DySI (Pmmn, #59)
functional: r2SCAN+rVV10 and r2SCAN
electron Fröhlich parameter α$_{e}$: 2.12
electron polaron binding energy E$_{p}$: 58 meV
effective mass of the electron polaron: 1.1 m_e
⟨ħω_LO⟩: 27 meV

SrNiO$_{3}$ (P6$_{3}$mc, #186)
functional: r2SCAN+U
electron Fröhlich parameter α$_{e}$: 3.50
electron polaron binding energy E$_{p}$: 133 meV
effective mass of the electron polaron: 3.7 m_e
Fröhlich polaron coupling constant for holes: 3.61
stabilisation energy of the hole polaron: 136 meV
h⁺ polaron eff. mass: 4.3 m_e

AgAsO$_{2}$ (C2, #5)
functional: DFT-r2SCAN
electron Fröhlich parameter α$_{e}$: 3.06
electron polaron binding energy E$_{p}$: 133 meV
effective mass of the electron polaron: 2.8 m_e
Fröhlich polaron coupling constant for holes: 4.02
stabilisation energy of the hole polaron: 183 meV
⟨ħω_LO⟩: 42 meV

DyMoO$_{4}$F (P2$_{1}$/c, #14)
functional: DFT-r2SCAN
electron Fröhlich parameter α$_{e}$: 6.30
Fröhlich polaron coupling constant for holes: 5.57
⟨ħω_LO⟩: 54 meV

Ba$_{3}$V$_{4}$O$_{13}$ (C2/c, #15)
functional: DFT-r2SCAN
electron Fröhlich parameter α$_{e}$: 18.3
Fröhlich polaron coupling constant for holes: 11.0
⟨ħω_LO⟩: 38 meV

Na$_{5}$Dy$_{4}$Si$_{4}$O$_{16}$F (I$\bar{4}$, #82)
functional: DFT-r2SCAN
electron Fröhlich parameter α$_{e}$: 2.84
electron polaron binding energy E$_{p}$: 167 meV
effective mass of the electron polaron: 0.90 m_e
Fröhlich polaron coupling constant for holes: 10.6
⟨ħω_LO⟩: 57 meV

Ga$_{4}$SnSb$_{2}$Te (I$\bar{4}$2m, #121)
functional: r2SCAN+rVV10 and r2SCAN
electron Fröhlich parameter α$_{e}$: 0.028
electron polaron binding energy E$_{p}$: 0.63 meV
effective mass of the electron polaron: 0.029 m_e
Fröhlich polaron coupling constant for holes: 0.088
stabilisation energy of the hole polaron: 2.0 meV
⟨ħω_LO⟩: 23 meV

Y$_{4}$Al$_{4}$O$_{11}$ (Pm, #6)
functional: DFT-r2SCAN
electron Fröhlich parameter α$_{e}$: 3.49
electron polaron binding energy E$_{p}$: 273 meV
effective mass of the electron polaron: 5.5 m_e
Fröhlich polaron coupling constant for holes: 2.43
stabilisation energy of the hole polaron: 188 meV
h⁺ polaron eff. mass: 1.8 m_e

Ag$_{2}$InBS$_{4}$ (I$\bar{4}$, #82)
functional: DFT-r2SCAN
electron Fröhlich parameter α$_{e}$: 0.428
electron polaron binding energy E$_{p}$: 15 meV
effective mass of the electron polaron: 0.22 m_e
Fröhlich polaron coupling constant for holes: 0.876
stabilisation energy of the hole polaron: 30 meV
h⁺ polaron eff. mass: 0.96 m_e

NbO(PO$_{4}$) (Pna2$_{1}$, #33)
functional: DFT-r2SCAN
electron Fröhlich parameter α$_{e}$: 3.84
electron polaron binding energy E$_{p}$: 359 meV
⟨ħω_LO⟩: 87 meV

K$_{2}$PdH$_{4}$ (I4/mmm, #139)
functional: DFT-r2SCAN
electron Fröhlich parameter α$_{e}$: 4.18
electron polaron binding energy E$_{p}$: 129 meV
effective mass of the electron polaron: 2.8 m_e
⟨ħω_LO⟩: 29 meV

zircon-type DyVO$_{4}$
functional: DFT-r2SCAN
electron Fröhlich parameter α$_{e}$: 2.69
electron polaron binding energy E$_{p}$: 172 meV
effective mass of the electron polaron: 2.0 m_e
Fröhlich polaron coupling constant for holes: 5.68
⟨ħω_LO⟩: 62 meV